We ran PET-MAD-S 1.6 (machine-learned potential) on SnSi3C4 in P3m1 and found that its unit cell volume is 94.05 Å³ and its number of formula units Z is 1.
When Ho2C2Se in C2/c is calculated with r2SCAN meta-GGA, the unit cell volume (Z = 4) is 356.6 Å³.